First-principles data

[PBEsol] trigonal Tl2Se (P-3m1, #164), keeping the In2Se lattice (remark: doubtful): mean Fermi velocity ⟨vF⟩ = 9.086 10⁵ m/s
[HSE06] MoZrN2 (P-6m2) (remark: doubtful): mean Fermi velocity ⟨vF⟩ = 2.686 10⁵ m/s